Nd2CoRuSi2 in P-4m2, (001) surface | RPBE | Ead of H using RPBE -0.053 eV | DFT-RPBE CO adsorption energy -1.06 eV | ΔE_H* − ΔE_CO* from RPBE 1.01 eV
Pd5AuIn3 in P63/mcm, (10-10) surface | RPBE | Ead of H using RPBE -0.31 eV | DFT-RPBE OH adsorption energy 0.38 eV | ΔE_H* − ΔE_OH* from RPBE -0.68 eV